Computed values

[r²SCAN] ZrCuSi2 [P4/nmm]: shear modulus = 92.7 GPa, Young's modulus = 227 GPa, Poisson ratio = 0.22, density = 5.66 g/cm³, hydrostatic bulk modulus = 136 GPa, universal anisotropy index = 0.45
[r²SCAN] zirconium manganese boride Zr₂MnB₂ [P4/mbm, no. 127]: shear modulus = 92 GPa